{"compound": "tetragonal Ga2 Se4 Te1", "space_group": "I4/m", "method": "r2SCAN+SOC", "thermoelectric power of the undoped crystal parallel to the a axis at 900 K [μV K⁻¹]": -540, "thermopower S (undoped, c direction, 900 K) [μV K⁻¹]": -192}
{"compound": "monoclinic Au3 O6 Pb1", "space_group": "C2/m", "method": "HSE06", "theoretical minimum direct band gap [eV]": 1.03}
{"compound": "cubic Al3 As4 In1", "space_group": "P-43m", "system": "at 600 kelvin", "method": "r²SCAN", "frequency at 50% cumulative lattice thermal conductivity [cm^-1]": 55, "frequency at 90% cumulative lattice thermal conductivity [cm^-1]": 123}
{"compound": "tetragonal Br3 Fr2 O2 Rb5", "space_group": "I4/mmm", "method": "r2SCAN+rVV10", "⟨V_Bader⟩(Fr) [Å³]": 47.0, "⟨V_Bader⟩(Rb) [Å³]": 28.1, "⟨V_Bader⟩(O) [Å³]": 19.6, "⟨V_Bader⟩(Br) [Å³]": 47.7}